DFT results

According to RPBE, Nb in Fm$\bar{3}$m, #225 has a unit cell volume (4 atoms) of 76.60 Å³ and a volume per atom of 19.15 Å³.
At the PBE level, TlCsCl$_3$ in Fm$\bar{3}$m, #225 shows a unit cell volume (40 atoms) of 1448 Å³.
At the PET-OMat-S (machine-learned potential) level, TaNb$_5$C$_3$N$_3$ in P3m1, #156 shows a unit cell volume of 136.8 Å³ and a number of atoms in the cell of 12.
At the HSEsol level, CsRb2BiF6 in R3 shows a unit cell volume (hexagonal axes) of 690.2 Å³, a number of formula units Z of 3 and a volume per atom of 23.01 Å³.